TiW4Si3 (I4/mcm, no. 140) | r2SCAN | calculated density: 12.53 g/cm³ | decomposition energy (negative if stable): 106 meV atom⁻¹ | energy of cohesion: 6.55 eV/atom | density of states at the Fermi level: 0.61 per eV per atom
Ti3AlO (Cmcm, no. 63) | r2SCAN+DMFT at 600 K with a fixed double counting | minimum of the magnetic-ion character at the VBM and at the CBM (DMFT, 0 if gapless or if the gap is set by a wide band): 0.00 %